DFT results

r²SCAN+U+rVV10 predicts that CrI3 in C2/m has a Cr 3d PDOS per atom integrated over occupied states of 4.7, an occupied Cr 3d band center relative to the valence band maximum of -2.51 eV, an I 5p PDOS per atom integrated over occupied states of 5.2 and an occupied I 5p band center relative to the valence band maximum of -2.12 eV. r²SCAN+rVV10 gives C9H11ClCuN6 in Pmn2_1, no. 31 a Cu 3d PDOS per atom integrated over occupied states of 9.3, an occupied Cu 3d band center relative to the valence band maximum of -2.16 eV, a C 2p PDOS per atom integrated over occupied states of 2.7, an occupied C 2p band center relative to the valence band maximum of -5.31 eV, a N 2p PDOS per atom integrated over occupied states of 3.6 and an occupied N 2p band center relative to the valence band maximum of -5.44 eV. r²SCAN+rVV10 gives BaSr3P2Br2 in Cm, no. 8 a Ba 5p PDOS per atom integrated over occupied states of 6.0, an occupied Ba 5p band center relative to the valence band maximum of -12.67 eV, a P 3p PDOS per atom integrated over occupied states of 5.0, an occupied P 3p band center relative to the valence band maximum of -0.47 eV, a Br 4p PDOS per atom integrated over occupied states of 5.8 and an occupied Br 4p band center relative to the valence band maximum of -4.28 eV. r2SCAN gives TiNbAu4 in P4/mmm a Ti 3d PDOS per atom integrated over occupied states of 2.9, a centroid of the occupied Ti 3d PDOS (EF = 0) of -1.98 eV, a Nb 4d PDOS per atom integrated over occupied states of 4.3, a centroid of the occupied Nb 4d PDOS (EF = 0) of -2.35 eV, an Au 5d PDOS per atom integrated over occupied states of 9.6 and a centroid of the occupied Au 5d PDOS (EF = 0) of -4.90 eV. r2SCAN gives Ta3Ru4Ga in P4/mmm, no. 123 a Ga 4p PDOS per atom integrated over occupied states of 2.3 and a centroid of the occupied Ga 4p PDOS (EF = 0) of -4.32 eV. r2SCAN predicts that CaNiCuGa2 in I-4m2, no. 119 has a Ni 3d PDOS per atom integrated over occupied states of 8.9, a centroid of the occupied Ni 3d PDOS (EF = 0) of -1.74 eV, a Cu 3d PDOS per atom integrated over occupied states of 9.7, a centroid of the occupied Cu 3d PDOS (EF = 0) of -3.45 eV, a Ga 4s PDOS per atom integrated over occupied states of 1.4 and a centroid of the occupied Ga 4s PDOS (EF = 0) of -6.61 eV. r2SCAN gives V2Ni5Pt5 in C2/m, no. 12 a V 3d PDOS per atom integrated over occupied states of 3.8, a centroid of the occupied V 3d PDOS (EF = 0) of -2.69 eV, a Ni 3d PDOS per atom integrated over occupied states of 8.8, a centroid of the occupied Ni 3d PDOS (EF = 0) of -1.95 eV, a Pt 5d PDOS per atom integrated over occupied states of 8.9 and a centroid of the occupied Pt 5d PDOS (EF = 0) of -4.23 eV. r²SCAN+U predicts that RbMn(NO2)3 in R3, no. 146 has an O 2p PDOS per atom integrated over occupied states of 4.5 and an occupied O 2p band center relative to the valence band maximum of -4.35 eV. r2SCAN gives Rb2WO2F4 in C2/m, no. 12 a Rb 4p PDOS per atom integrated over occupied states of 6.0, an occupied Rb 4p band center relative to the valence band maximum of -8.53 eV, a W 5d PDOS per atom integrated over occupied states of 3.0, an occupied W 5d band center relative to the valence band maximum of -4.44 eV, an O 2p PDOS per atom integrated over occupied states of 4.9 and an occupied O 2p band center relative to the valence band maximum of -1.03 eV. r2SCAN predicts that HfZrIr2As2 in Pm, no. 6 has a Hf 5d PDOS per atom integrated over occupied states of 2.9, an occupied Hf 5d band center relative to the valence band maximum of -2.60 eV, a Zr 4d PDOS per atom integrated over occupied states of 3.0, an occupied Zr 4d band center relative to the valence band maximum of -2.44 eV, an Ir 5d PDOS per atom integrated over occupied states of 8.0 and an occupied Ir 5d band center relative to the valence band maximum of -2.92 eV. r²SCAN+rVV10 predicts that C16H16N2O2 in P-1, no. 2 has a N 2p PDOS per atom integrated over occupied states of 3.5 and an occupied N 2p band center relative to the valence band maximum of -6.09 eV. r²SCAN+U+rVV10 gives Tl5CoCl8 in I-4m2, no. 119 a Tl 6s PDOS per atom integrated over occupied states of 1.9, an occupied Tl 6s band center relative to the valence band maximum of -3.10 eV, a Tl 6p PDOS per atom integrated over occupied states of 0.8, a Co 3d PDOS per atom integrated over occupied states of 7.0, an occupied Co 3d band center relative to the valence band maximum of -5.16 eV and a Cl 3p PDOS per atom integrated over occupied states of 5.4. r²SCAN+rVV10 gives C8H8INO4S in P-1, no. 2 a N 2p PDOS per atom integrated over occupied states of 3.9, an occupied N 2p band center relative to the valence band maximum of -4.72 eV, a S 3p PDOS per atom integrated over occupied states of 1.6, an occupied S 3p band center relative to the valence band maximum of -7.17 eV, an I 5p PDOS per atom integrated over occupied states of 4.9 and an occupied I 5p band center relative to the valence band maximum of -1.22 eV. r²SCAN+U gives CeZnB5O10 in P2_1/c, no. 14 a B 2p PDOS per atom integrated over occupied states of 1.1, an occupied B 2p band center relative to the valence band maximum of -7.77 eV, an O 2p PDOS per atom integrated over occupied states of 4.9 and an occupied O 2p band center relative to the valence band maximum of -5.60 eV. r²SCAN+rVV10 predicts that C28H28Cl2Sn2 in P-1 has a Sn 5s PDOS per atom integrated over occupied states of 1.1, an occupied Sn 5s band center relative to the valence band maximum of -6.55 eV, a Sn 5p PDOS per atom integrated over occupied states of 1.8, a C 2p PDOS per atom integrated over occupied states of 3.2, a H 1s PDOS per atom integrated over occupied states of 0.7 and an occupied H 1s band center relative to the valence band maximum of -4.94 eV. r2SCAN predicts that Ba2Ag5In4 in Fmmm, no. 69 has an In 5p PDOS per atom integrated over occupied states of 2.6 and a centroid of the occupied In 5p PDOS (EF = 0) of -2.48 eV. r2SCAN predicts that Sr2MgAg7 in P-4m2, no. 115 has an Ag 4d PDOS per atom integrated over occupied states of 9.9 and a centroid of the occupied Ag 4d PDOS (EF = 0) of -4.90 eV. r²SCAN+rVV10 gives RbTlHfSe3 in P2_1/m, no. 11 a Se 4p PDOS per atom integrated over occupied states of 4.7 and an occupied Se 4p band center relative to the valence band maximum of -2.33 eV. r2SCAN gives Cd3O2F2 in P2_1/c, no. 14 a Cd 4d PDOS per atom integrated over occupied states of 9.9, an occupied Cd 4d band center relative to the valence band maximum of -6.18 eV, an O 2p PDOS per atom integrated over occupied states of 5.3, an occupied O 2p band center relative to the valence band maximum of -1.54 eV, a F 2p PDOS per atom integrated over occupied states of 5.8 and an occupied F 2p band center relative to the valence band maximum of -3.29 eV. r2SCAN gives Ca2Pd in Pnma, no. 62 a Pd 4d PDOS per atom integrated over occupied states of 9.7 and a centroid of the occupied Pd 4d PDOS (EF = 0) of -2.93 eV. r²SCAN+rVV10 predicts that C28H38Br2Cu2N2P2PtS2 in P-1, no. 2 has a N 2p PDOS per atom integrated over occupied states of 3.5, an occupied N 2p band center relative to the valence band maximum of -4.29 eV, a H 1s PDOS per atom integrated over occupied states of 0.6, an occupied H 1s band center relative to the valence band maximum of -6.05 eV, a Pt 5d PDOS per atom integrated over occupied states of 8.7 and an occupied Pt 5d band center relative to the valence band maximum of -2.90 eV. r2SCAN predicts that MgIrCuZn in Pmmm, no. 47 has an Ir 5d PDOS per atom integrated over occupied states of 8.7, a centroid of the occupied Ir 5d PDOS (EF = 0) of -2.48 eV, a Cu 3d PDOS per atom integrated over occupied states of 9.8, a centroid of the occupied Cu 3d PDOS (EF = 0) of -3.22 eV, a Zn 3d PDOS per atom integrated over occupied states of 10 and a centroid of the occupied Zn 3d PDOS (EF = 0) of -7.51 eV. r2SCAN predicts that Sr2Ga2Si in C2/m has a Ga 4s PDOS per atom integrated over occupied states of 1.3, a centroid of the occupied Ga 4s PDOS (EF = 0) of -6.45 eV, a Ga 4p PDOS per atom integrated over occupied states of 2.7, a centroid of the occupied Ga 4p PDOS (EF = 0) of -2.26 eV, a Si 3p PDOS per atom integrated over occupied states of 3.3 and a centroid of the occupied Si 3p PDOS (EF = 0) of -2.86 eV. r2SCAN gives CaY2Mg6 in P6/mmm, no. 191 an Y 4d PDOS per atom integrated over occupied states of 2.6 and a centroid of the occupied Y 4d PDOS (EF = 0) of -1.13 eV.